Compound	Space group	Method	Result
HfOS	P213	PBEsol	unit cell volume (Z = 4) 180.1 Å³
Re2BeSi3	P4mm	r2SCAN	unit cell volume 73.80 Å³; number of atoms in the cell 6